Compound	Method	Result
16 µm of 2H-GaN, doped to 4e15 cm⁻³	VASP (PBE)	breakdown voltage 1890 V; log10 of the tunnelling current at breakdown -2.71 A/cm²; holes' ionisation threshold 3.05 eV
10 µm of 4H-C, doped to 2e15 cm⁻³	VASP (PBE)	breakdown voltage 2850 V; electrons' drift velocity at breakdown 1.38 10⁷ cm/s